DFT results

| Compound | Symmetry | Theory | Result |
|---|---|---|---|
| monoclinic NbV₃W | No. 12 | DFT (r2SCAN) | cell volume V 296.2 Å³; number of formula units Z 4 |
| orthorhombic W₃MoSi₈ | No. 65 | PET-MAD-S 1.6 (machine-learned potential) | cell volume V 319.5 Å³; number of formula units Z 2 |
| rhombohedral SrPdSn₂ | No. 166 | DFT (r2SCAN) | cell volume V (hexagonal axes) 319.4 Å³; number of atoms in the cell 12 |
| monoclinic BaTiAs₂O₈ | No. 12 | r²SCAN+D3(BJ)-ATM | cell volume V (24 atoms) 350.3 Å³ |